When Cu3SiO4 (I-42m) is calculated with r²SCAN, the O magnetic moment is 0.05 Bohr magnetons. We ran r²SCAN on the barium americium iridium oxide Ba₂AmIrO₆ (No. 225) and found that its Am magnetic moment is 4.92 Bohr magnetons, its Ir magnetic moment is -0.63 Bohr magnetons and its O magnetic moment is -0.12 Bohr magnetons. We ran r²SCAN on Ca₈Ag₂Ga intermetallic (No. 8) and found that its Ga magnetic moment is 0.09 Bohr magnetons. We ran r²SCAN on TiV₅Mo₂ intermetallic (No. 139) and found that its Ti magnetic moment is 0.57 Bohr magnetons and its Mo magnetic moment is -0.20 Bohr magnetons. We ran r²SCAN on Pd3Pt4In (I4/mmm) and found that its Pt magnetic moment is 0.10 Bohr magnetons. When YbSe₄Br₆ (No. 2) is calculated with r²SCAN+rVV10, the Yb magnetic moment is 0.63 Bohr magnetons. When the silver cobalt rhodium fluoride AgCoRhF₆ (No. 149) is calculated with r²SCAN+U, the Co magnetic moment is 2.65 Bohr magnetons. We ran r²SCAN on the potassium protactinium fluoride K₃PaF₇ (No. 8) and found that its Pa magnetic moment is 0.78 Bohr magnetons. We ran r²SCAN on Ce2CuMnS5 (Cmc21) and found that its Cu magnetic moment is -0.12 Bohr magnetons and its Mn magnetic moment is 4.15 Bohr magnetons. We ran r²SCAN+rVV10 on the rubidium cerium titanium selenide RbCeTiSe₄ (No. 11) and found that its Ce magnetic moment is 0.99 Bohr magnetons. When SrRh2 (Fd-3m) is calculated with r²SCAN, the Rh magnetic moment is 0.29 Bohr magnetons. When the rubidium cobalt chromium sulfide Rb₂CoCrS₄ (No. 70) is calculated with r²SCAN+rVV10, the Co magnetic moment is 2.13 Bohr magnetons, the Cr magnetic moment is -1.64 Bohr magnetons and the S magnetic moment is 0.11 Bohr magnetons. When Ra₂LuCmO₆ (No. 225) is calculated with r²SCAN, the Lu magnetic moment is -0.05 Bohr magnetons, the site-projected magnetic moment of curium is 5.24 Bohr magnetons and the O magnetic moment is -0.13 Bohr magnetons. We ran r²SCAN on the yttrium nickel boride Y₂Ni₆B (No. 225) and found that its Ni magnetic moment is 0.18 Bohr magnetons and its B magnetic moment is 0.04 Bohr magnetons. We ran r²SCAN on VFe₂Pd₆ intermetallic (No. 69) and found that its V magnetic moment is -1.79 Bohr magnetons and its Fe magnetic moment is 3.36 Bohr magnetons. We ran r²SCAN on the manganese iron nitride Mn₃FeN₄ (No. 121) and found that its Fe magnetic moment is -2.85 Bohr magnetons and its N magnetic moment is -0.13 Bohr magnetons.